Calculated properties

Calculations on HfPt2Zn2 (space group No. 70) with r2SCAN meta-GGA yield a DOS at the Fermi level (SOC included) of 0.16 per eV per atom and a cohesive energy including spin-orbit coupling of 4.60 eV per atom.

With linear response in r2SCAN, we obtain for antiperovskite InNSc3 (space group No. 221) an EPC constant λ of 0.17.

Calculations on a-Hf0.3Sr0.29Al0.21Ti0.2O1.6 with r2SCAN meta-GGA (remark: a learned potential made the glass) yield a total dielectric constant (electronic + ionic) of 13.723.

Calculations on AgIr2Mg2Zn5 (space group No. 127) with r2SCAN meta-GGA yield a L* of 80, an a* of 1, a b* of 8 and a CIELAB chroma of 8.